Simulation summary

At the r2SCAN+rVV10 level, LuAu4 (I4/m) shows a total spin moment per formula unit of 0.00 μB. According to DFT (r2SCAN), tetragonal ZnRu4Si3 (No. 115) has a total spin moment per formula unit of 0.00 μB. At the DFT (r2SCAN) level, trigonal FeTlCaF6 (No. 163) (remark: another spin order may be lower) shows a total spin moment per formula unit of 5.00 μB. According to DFT (r2SCAN), orthorhombic KRbO2 (No. 44) has a total spin moment per formula unit of 0.00 μB.